First-principles data

* pentahydroborite (CaB2O(OH)6·2H2O), neutral calcium vacancy (V_Ca), Ca-rich limit: r2SCAN+rVV10 change in total magnetic moment 0.0 μ_B
* Ca2Si5N8 (Cc, No. 9), neutral silicon vacancy (V_Si), Wyckoff position 4a at (0.36, 0.21, 0.87), Si-rich limit: DFT (r2SCAN) change in total magnetic moment 0.0 μ_B
* CoMoTeO6 (P21212), neutral O vacancy, site 4c at 0.22 0.32 0.11, O-rich: r2SCAN+U+rVV10 change in total magnetic moment 0.0 μ_B
* V5W3O20 (P1, No. 1), neutral oxygen vacancy (Vac_O), Wyckoff position 1a at (0.41, 0.01, 0.99), O-rich limit: r2SCAN+U change in total magnetic moment 2 μ_B
* SnF4 (I4/mmm, No. 139), neutral tin vacancy (V_Sn), Sn-rich limit: r2SCAN+rVV10 change in total magnetic moment 0.0 μ_B
* Fe2BP3O12 (P6_3/m, No. 176), neutral oxygen vacancy (V_O), Wyckoff position 12i (0.16, 0.73, 0.58), O-rich limit: r2SCAN+U change in total magnetic moment 0.0 μ_B
* Ge2ON2 (Cmc2_1, No. 36), neutral germanium vacancy (V_Ge), Ge-rich limit: DFT (r2SCAN) change in total magnetic moment 0.0 μ_B